Calculated properties

trigonal CuMgGdAs2 in P3m1 was studied in r2SCAN, where its hole mass (in the ab plane) equals 0.30 m_e and its hole mass (along c) equals 0.84 m_e. Within r2SCAN, monoclinic NbSr7Si2N9 in P2_1/m is found to have a hole mass (along b) of 0.66 m_e, a hole mass (at 2° from [10−1]) of 0.80 m_e and a hole mass (at 20° from [101]) of 7.8 m_e. Within r2SCAN, rhombohedral Ba3GdB3O9 in R-3 is found to have a hole mass (in the ab plane) of 7.3 m_e and a hole mass (along c) of 4.8 m_e. Within r²SCAN+U, CaMn2O(PO4)2 in Pnma is found to have a hole mass (along b) of 0.72 m_e.